Computed values

## CuZnO2 (P-4m2)
r²SCAN results
unit cell volume: 90.88 Å³
number of formula units Z: 2

## NaNbSi$_2$O$_7$·3H$_2$O (P1)
r²SCAN results
cell volume: 392.4 Å³
number of formula units Z: 2

## cadmium tin selenide (Cd$_3$SnSe$_4$) (I$\bar{4}$2m)
r²SCAN results
cell volume (16 atoms): 496.5 Å³
volume per atom: 31.03 Å³

## cesium hexafluorobromate (CsBrF$_6$) (R$\bar{3}$m)
r²SCAN results
conventional cell volume (hexagonal axes): 440.4 Å³
number of atoms in the cell: 24

## alpha-Ga4GeO8 (C2/m)
LDA results
volume of the unit cell (26 atoms): 278.7 Å³

## hafnium molybdenum boride (HfMoB$_4$) (Pmmm)
GGA-PBEsol results
unit cell volume: 55.10 Å³
number of atoms in the cell: 6
volume per atom: 9.183 Å³

## potassium nickel oxide (K$_3$NiO$_4$) (I$\bar{4}$2m)
r²SCAN results
unit cell volume (Z = 2): 295.2 Å³
volume per atom: 18.45 Å³

## K2BaMnV2O8 (P-3m1)
r²SCAN+U results
unit cell volume: 207.8 Å³
number of formula units Z: 1

## C15 Laves phase BaPd$_2$ (Fd$\bar{3}$m)
GGA-PBE results
conventional cell volume: 527.5 Å³
number of formula units Z: 8

## ThFeCo$_3$Sn$_3$Sb$_9$ (R3)
r²SCAN+rVV10 results
unit cell volume (hexagonal axes): 1118 Å³
number of atoms in the cell: 51

## alumina (Al$_2$O$_3$) (R$\bar{3}$)
GGA-PBEsol results
unit cell volume (hexagonal axes): 269.9 Å³
number of atoms in the cell: 30
volume per atom: 8.996 Å³

## spinel CoFe2O4 (Fd-3m)
r²SCAN+U results
conventional cell volume (Z = 8): 604.2 Å³

## tungsten iron cobalt phosphide (WFeCo$_2$P$_2$) (Pmn2$_1$)
GGA-PBEsol results
cell volume: 134.8 Å³
number of formula units Z: 2

## TiGeO$_4$ (P2$_1$2$_1$2)
r²SCAN results
unit cell volume: 116.1 Å³
number of formula units Z: 2

## Na3LiCl4 (Pm-3m)
LDA results
cell volume: 155.5 Å³
number of formula units Z: 1

## Hg$_4$SeTe$_2$S (Pm)
Stillinger-Weber (force field) results
unit cell volume: 239.3 Å³
number of formula units Z: 1

## Ir3Ga (Pm-3m)
r²SCAN results
unit-cell volume: 56.92 Å³
number of formula units Z: 1

## K2Cd(SeO3)2 (R-3m)
r²SCAN results
unit cell volume (hexagonal axes): 532.0 Å³
number of formula units Z: 3

## MgZn2-type ScRe$_2$
r²SCAN results
volume of the conventional unit cell (12 atoms): 205.7 Å³
volume per atom: 17.14 Å³

## SrAg$_2$SiSSe$_3$ (P1)
AM05 results
volume of the unit cell (Z = 1): 192.3 Å³

## indium tantalate (InTaO$_4$) (Cmmm)
PET-OMat-S (machine-learned potential) results
unit-cell volume: 153.7 Å³
number of atoms in the cell: 12
volume per atom: 12.81 Å³

## Cs2LiCeCl6 (Fm-3m)
r²SCAN+rVV10 results
unit-cell volume: 1181 Å³
number of atoms in the cell: 40

## lithium iron cobalt phosphide (LiFe$_3$Co$_3$P$_4$) (P$\bar{6}$m2)
r²SCAN results
unit-cell volume: 126.1 Å³
number of atoms in the cell: 11

## AgCuCdGeS$_4$ (I$\bar{4}$)
PET-OMAD-S+D3(BJ) (machine-learned potential) results
volume of the conventional unit cell (16 atoms): 321.3 Å³